Simulation summary

crystal  symmetry  system  functional  result
CoPS  P21/c  (100) surface, 10.7 Å film  HISS  computed minimum direct band gap 2.076 eV
YHfN2  R-3m  -  optB88-vdW  lowest zone-centre optic mode frequency (negative when imaginary) 135.2 1/cm
Br8OOs2  #12  -  r²SCAN+rVV10  density of states effective mass for electrons 4.4 mₑ; effective density of states in the conduction band at 300 K 2.3e+20 cm^-3; splitting between the lowest CB and the next like-spin CB 0.06 eV; hole effective mass mp* 1.5 mₑ; valence-band density-of-states effective mass 1.6 mₑ; effective valence band density of states (300 K) 5.1e+19 cm^-3
Mg2Pt2Sn  Immm  -  DFT (r2SCAN)  mean atoms-in-molecules (AIM) charge on Mg 1.62 e; mean atoms-in-molecules (AIM) charge on Pt -1.76 e; mean atoms-in-molecules (AIM) charge on Sn 0.28 e